Calculated properties

low quartz (silicon dioxide), Na interstitial defect by HSE06 hybrid DFT => net spin moment (charge +1) 0 μB
(010) HgZn₂Te₃ surface (Imm2), 13.2 Å film by GGA-PBEsol => surface ionization energy 5.0 eV
ScZr2N3 (Pnnm) by r2SCAN meta-GGA => density 6.31 g/cm³, energy above competing phases -4 meV/atom, cohesive energy 7.02 eV/atom, states at Fermi level 0.14 per eV per atom
La3Co13B2 (P6/mmm) by r2SCAN meta-GGA => site moments (B) -0.07 μB
LaRh₂B₂C (I4/mmm) by r2SCAN meta-GGA => resistivity rise at 300 K 0.40 % per K, resistivity at 77 K 2.2 μΩ cm, resistivity of 8nm wire along best of three axes at 300 K 28 μΩ cm, current weighted mean free path at 300 K 10 nm, Drude lifetime at 300 K 16 fs, electronic thermal conductivity by Wiedemann Franz at 300 K 46 W/(m K)
CaPd₂GeSi (I4mm) by HISS => theoretical band gap 0.0 eV
HfTaS₃Se (Pm), nanosheet, 2 layers by r2SCAN meta-GGA (remark: doubtful) => work function 5.2 eV
BiRhO₃ (R3c) by r2SCAN meta-GGA => electrons per atom (filled shells, Bi 6s) 1.8, band centre from the valence band top (filled shells, Bi 6s) -9.37 eV, electrons per atom (filled shells, Bi 6p) 1.3, band centre from the valence band top (filled shells, Bi 6p) -4.78 eV, electrons per atom (filled shells, Rh 4d) 7.3, band centre from the valence band top (filled shells, Rh 4d) -2.59 eV
C₅H₁₂CuN₂O₄ (P1̄) by r2SCAN+rVV10 => elastic constant (C44) 10.3 GPa, elastic constant (C55) 10.9 GPa, elastic constant (C66) 7.4 GPa, elastic constant (C14) -1.7 GPa, elastic constant (C15) -1.3 GPa, elastic constant (C16) 0.5 GPa
InAlSe₃ (P6₁) by r2SCAN+rVV10 => field gradient Vzz (In) -4.99 ×10²¹ V/m², field gradient's asymmetry (In) 0.83, quadrupole coupling size (In) 93.1 MHz, highest NQR line (In) 14.6 MHz, field gradient Vzz (Al) -0.96 ×10²¹ V/m², field gradient's asymmetry (Al) 0.96
Sc₂Zr (C2/c) by r2SCAN meta-GGA => mean Bader charge (Sc) 0.97 e, mean Bader charge (Zr) -1.93 e
Ba₄Au₃Sn (Pmm2) by r2SCAN meta-GGA => field gradient Vzz (Sn) -15.4 ×10²¹ V/m², field gradient's asymmetry (Sn) 0.07
CuScTe2 (I-42d) by HSE06+D3, of the electrons alone, at long wavelengths => birefringence 0.054, refractive index 2.773
CsCuZnSe₂ (Cmme) by GGA-PBEsol => electron effective mass 0.38 m_e
RbInSe (Cmcm), +2% uniaxial strain along [010] by vdW-DF2 => lowest optical phonon at the zone centre (negative if imaginary) 24.57 cm⁻¹
CrMnFe₆ (R3̄m) by r2SCAN+SOC => orbital moments (spins along c, Cr) -0.022 μB
Fr₄TeSe (P4/mmm) by r2SCAN+rVV10 => electrons per atom (filled shells, Te 5s) 1.9, band centre from the valence band top (filled shells, Te 5s) -9.08 eV, electrons per atom (filled shells, Te 5p) 5.3, band centre from the valence band top (filled shells, Te 5p) -0.42 eV, electrons per atom (filled shells, Se 4p) 5.4, band centre from the valence band top (filled shells, Se 4p) -0.36 eV
SrLa₂GeN (P4/mmm) by r2SCAN+rVV10 (remark: metallic, and in good metals electrons carry most of the heat) => bulk over shear modulus 1.58, longitudinal sound speed 4.67 km/s, transverse sound speed 2.74 km/s, mean sound speed 3.03 km/s, Debye temperature 307 K, minimum lattice thermal conductivity 0.65 W/(m K)
amorphous As42Sb17Se29Te12 by r2SCAN+rVV10 (remark: a learned potential made the glass) => density 5.020 g/cm³, Young's modulus 18.440 GPa, mean coordination 2.643, mean bond length 2.575 Å, formation energy 0.002 eV/atom
Ti3SnO8 (P2) by G0W0@r2SCAN, before the exciton => theoretical band gap by G0W0, before the exciton 4.16 eV
La₂(SeO₃)₃ (lanthanum(III) selenite) (Pnma) by r2SCAN meta-GGA => bulk modulus 62 GPa
Ba2Mg4In3Al (P-4m2) by r2SCAN meta-GGA => states at the Fermi level 0.54 per eV per atom
Sr₃InP₃ (Pnma), at 300 K by r2SCAN+rVV10 => median free path (heat carriers) 27 nm, median speed (heat carriers) 2.2 km/s, median lifetime (heat carriers) 12 ps
Ti2Ru3Sb2 (R3m) by r2SCAN+SOC (remark: doubtful: it includes the strain energy of another functional's geometry) => formation energy -0.6 eV/atom